Calculated properties

## ordered Hf0.5Zr0.5O2 in Pc, lanthanum–silicon complex (La_Hf–Si_Hf), ordered alloy phase
DFT-HSE06 results
remark: some electrons of La_Hf–Si_Hf(-3) may be the host's own; some electrons of Si_Hf(-2) may be the host's own
association energy ((La_Hf-Si_Hf) (q = -3) formed from La_Hf (q = -1) + Si_Hf (q = -2), positive if bound): -0.02 eV

## monoclinic Ga2O3, carbon–magnesium complex (C_O–Mg_Ga)
DFT-HSE06 results
association energy ((C_O-Mg_Ga) (q = +2) formed from C_O (q = +3) + Mg_Ga (q = -1), positive if bound): 1.13 eV
association energy ((C_O-Mg_Ga) (q = 0) formed from C_O (q = +1) + Mg_Ga (q = -1), positive if bound): 0.40 eV
association energy ((C_O-Mg_Ga) (q = -1) formed from C_O (q = 0) + Mg_Ga (q = -1), positive if bound): -1.06 eV
association energy ((C_O-Mg_Ga) (q = -2) formed from C_O (q = -1) + Mg_Ga (q = -1), positive if bound): -1.19 eV

## baddeleyite (ZrO2), lanthanum–hydrogen complex (La_Zr–H_i)
DFT-r2SCAN results
association energy ((La_Zr-H_i) (q = +1) formed from La_Zr (q = 0) + H_i (q = +1), positive if bound): 0.17 eV
association energy ((La_Zr-H_i) (q = 0) formed from La_Zr (q = -1) + H_i (q = +1), positive if bound): 0.36 eV
association energy ((La_Zr-H_i) (q = -2) formed from La_Zr (q = -1) + H_i (q = -1), positive if bound): 0.18 eV

## cubic BAs in F-43m, arsenic–carbon complex (As_B–C_As)
DFT-HSE06 results
remark: As_B–C_As can rearrange into a lower defect
association energy ((As_B-C_As) (q = -1) formed from As_B (q = 0) + C_As (q = -1), positive if bound): 1.27 eV

## zinc-blende Si0.5Ge0.5, phosphorus–phosphorus complex (P_Si–P_Si), ordered alloy phase
DFT-HSE06 results
remark: P_Si–P_Si(+2) can rearrange into a lower defect; P_Si–P_Si can rearrange into a lower defect; P_Si(+1) can rearrange into a lower defect
association energy (p-type limit, E_F = E_v, positive if bound): -0.29 eV
association energy (E_F = E_v + E_g/2, positive if bound): -0.29 eV

## baddeleyite-type HfO2, aluminum–yttrium complex (Al_Hf–Y_Hf)
DFT-HSE06 results
association energy ((Al_Hf-Y_Hf) (q = -2) formed from Al_Hf (q = -1) + Y_Hf (q = -1), positive if bound): 0.08 eV

## wurtzite BeO in P63mc, B on Be's site next to F on O's site
DFT-HSE06 results
remark: B_Be–F_O(-4) can rearrange into a lower defect; B_Be–F_O(-4) may not be converged; B_Be–F_O can rearrange into a lower defect
association energy ((B_Be-F_O) (q = -4) formed from B_Be (q = -3) + F_O (q = -1), positive if bound): 2.09 eV

## InGaZnO4 in P2/m, Al on Zn's site next to Si on Ga's site, an ordered alloy
DFT-HSE06 results
association energy ((Al_Zn-Si_Ga) (q = +2) formed from Al_Zn (q = +1) + Si_Ga (q = +1), positive if bound): -0.24 eV

## tungstenite (WS2) in P63/mmc, carbon–hydrogen complex (C_S–H_i)
DFT-HSE06 results
association energy ((C_S-H_i) (q = -1) formed from C_S (q = -1) + H_i (q = 0), positive if bound): 4.02 eV

## alpha-Al2O3, lanthanum–magnesium complex (La_Al–Mg_Al)
DFT-HSE06 results
remark: the host may rearrange around La_Al–Mg_Al(+1)
association energy ((La_Al-Mg_Al) (q = +1) formed from La_Al (q = +1) + Mg_Al (q = 0), positive if bound): 0.76 eV

## c-BN, magnesium–sulfur complex (Mg_B–S_N)
DFT-HSE06 results
association energy (p-type limit, E_F = E_v, positive if bound): -0.29 eV
association energy (E_F = E_v + E_g/2, positive if bound): 0.11 eV
association energy (n-type limit, E_F = E_c, positive if bound): 0.11 eV
association energy (neutral defects, positive if bound): 5.28 eV

## alpha-quartz SiO2, magnesium–sulfur complex (Mg_Si–S_O)
DFT-HSE06 results
association energy (E_F = E_v + E_g/2, positive if bound): 1.38 eV
association energy (n-type limit, E_F = E_c, positive if bound): 0.71 eV